Formula & Space group & Case & Method & Result \\
\hline
monoclinic Na$_2$TiSb$_2$S$_6$ & #12 & - & r²SCAN shifted to the HSE06 gap & theoretical absorption onset relative to the band gap 0.09 eV; threshold energy for direct absorption of 10 per micrometer 1.19 eV; theoretical maximum power conversion efficiency of a 0.5 μm thick solar cell from direct absorption 29.9 % \\
BaCuO2 & C2 & - & r²SCAN+U & ΔE$_f$ -1.6 eV/atom \\
Ba6SeSTe4 & C2/m, No. 12 & - & DFT (PBEsol) & polycrystalline shear wave velocity 1.947 km/s; Θ$_D$ (elastic) 190.4 K \\
BeZn3S4 & P-43m & - & r2SCAN meta-GGA & direction-averaged hole mass m$_h$ (harmonic mean) 0.475 m0; Hill-averaged shear modulus G$_H$ 42.48 GPa; VRH Young's modulus 109.2 GPa; second-order elastic constant C$_{11}$ 120.9 GPa; second-order elastic constant C$_{12}$ 66.60 GPa; second-order elastic constant C$_{44}$ 57.35 GPa \\
monoclinic NaCuF$_4$ & #14 & - & r2SCAN meta-GGA & EFG V$_{zz}$ (Na) 1.29 ×10²¹ V/m²; electric field gradient asymmetry η at the sodium nucleus 0.54; magnitude of the Na quadrupole coupling constant 3.24 MHz; frequency of the uppermost Na NQR line 1.70 MHz; EFG V$_{zz}$ (Cu) -24.8 ×10²¹ V/m²; electric field gradient asymmetry η at the copper nucleus 0.04 \\
orthorhombic RbF·H$_2$O & #62 & (100)-oriented surface, outermost layer O, subsurface 2 H & r2SCAN meta-GGA & change in distance of the outermost O atoms from the slab midplane on relaxation -0.37 angstrom \\
Zr2Fe3Ni & P63/mmc & (10-12) surface & r2SCAN meta-GGA & γ$_{surf}$ 2.3 J/m2 \\
cubic Ca$_3$NF$_3$ & #221 & evaluated at temperature T = 600 K & r2SCAN meta-GGA & κ$_{lat}$ 5.9 W m⁻¹ K⁻¹; isotope-pure lattice thermal conductivity (LTC) 5.9 W m⁻¹ K⁻¹; lattice thermal conductivity of a polycrystal with 100 nm grains 4.2 W m⁻¹ K⁻¹; lattice contribution to the thermal diffusivity 2.3 mm²/s; isochoric volumetric heat capacity 2.56 MJ/(m³ K); mode-heat-capacity-weighted average anharmonic linewidth as a percentage of frequency 7.8 \\